Simulation summary

* HfVMo in Imma: r²SCAN, from the Fermi surface average plasma frequency ω_p 4.08 eV